{"formula": "Au1 Ba1 Sn3", "sg": "I4mm", "xc": "optB86b-vdW", "unit cell volume (10 atoms) [Å³]": 284.8}
{"formula": "RuAgCu2", "sg": "P2/m", "xc": "DFT (r2SCAN)", "unit cell volume (4 atoms) [Å³]": 54.49}
{"formula": "S1 Se2 Sn1 Te1 W1", "sg": "P3m1", "xc": "rev-vdW-DF2", "unit cell volume [Å³]": 281.0, "number of atoms in the cell": 12, "volume per atom [Å³]": 23.41}
{"formula": "Pb1 Sr2", "sg": "Pnma", "xc": "DFT (PBEsol)", "unit cell volume [Å³]": 450.8, "number of formula units Z": 4}